Simulation summary

Formula	Space group	Method	Result
TiNb2N3	Cmcm, orthorhombic	GGA-PBEsol	unit cell volume (Z = 4) 241.8 Å³
Cs2TlSb	P2_1/m, monoclinic	HSE06	cell volume V 404.4 Å³; number of formula units Z 2
β-cristobalite-type GeO2	I-42d, tetragonal	r²SCAN	cell volume (12 atoms) 192.7 Å³
Mg2Zn3Te2O3	P1, triclinic	MACE-MPA-0 (machine-learned potential)	volume of the conventional unit cell 178.5 Å³; number of formula units Z 1
Ca2AuZn5	Cmcm, orthorhombic	r²SCAN	conventional cell volume (Z = 4) 626.2 Å³; volume per atom 19.57 Å³
LaLuF6	P-6, hexagonal	r²SCAN	unit cell volume (8 atoms) 116.2 Å³
ZrTaP	P-62m, hexagonal	r²SCAN	unit cell volume 151.9 Å³; number of atoms in the cell 9; volume per atom 16.88 Å³
Mo6Be2C7	R3m, rhombohedral	r²SCAN	unit cell volume (hexagonal axes) 430.2 Å³; number of formula units Z 3; volume per atom 9.560 Å³
ScRh4In3	R-3m, rhombohedral	MACE-MPA-0 (machine-learned potential)	unit-cell volume (hexagonal axes) 405.0 Å³; number of formula units Z 3; volume per atom 16.87 Å³
LiMgInTe3	Cc, monoclinic	r²SCAN	volume of the conventional unit cell (Z = 4) 808.1 Å³
SiO2	I4_1/amd, tetragonal	GGA-PBE	unit cell volume (12 atoms) 106.0 Å³
CuAsSe	Pnma, orthorhombic	r2SCAN+rVV10	cell volume V (Z = 4) 253.4 Å³
NiAgAl3	P3m1	r2SCAN+rVV10	cell volume V 230.3 Å³; number of formula units Z 3
KTe	Pbam	GGA-PBEsol	unit cell volume (8 atoms) 273.2 Å³
HfSnCl8	P2, monoclinic	PBE+D3(BJ)	unit cell volume 274.4 Å³; number of atoms in the cell 10
Rb2PdH2	I4/mmm	LDA	unit cell volume (10 atoms) 212.0 Å³